DFT results

## Au8Mg (10-10) surface (space group P-31m)
r²SCAN results
surface energy: 1.0 J/m2

## ScInO3 (001) surface (space group C2/m), 13.1 Å film
GGA-PBEsol results
surface energy: 0.8 J/m2

## Ta2W2Mo3 (space group C2/m), (110) surface, 13.1 Å film
GGA-PBEsol results
surface energy: 3.6 J/m2

## Au4Sc (211) surface (space group I4/m)
r2SCAN+rVV10 results
surface energy: 1.7 J/m2

## Nb8Ba3O13 (010) surface (space group Cmmm), another cut
r2SCAN+rVV10 results
surface energy: 1.5 J/m2

## nickeline (NiAs) (space group P6_3/mmc), (11-20) surface plane, 5.4 Å film
GGA-PBEsol results
surface energy: 1.3 J/m2

## LuAuSn (space group F-43m), (100) surface, another cut
r2SCAN+rVV10 results
surface energy: 1.7 J/m2

## PtIrSi (201) surface (space group Pnma)
r²SCAN results
surface energy: 2.1 J/m2

## K2BeO2 (space group P21/c), (11-1) surface
r²SCAN results
surface energy: 0.4 J/m2

## W2MoSi6 (space group C222), (001) surface, 19.8 Å film
SevenNet-0 (machine-learned potential) results
surface energy: 1.1 J/m2

## LiAgCl2 (space group R3m), (11-20) surface, 4.0 Å film
vdW-DF-cx results
surface energy: 0.2 J/m2

## WZ AlAs (10-10) surface, 6.9 Å film
PET-OMat-S (machine-learned potential) results
surface energy: 0.6 J/m2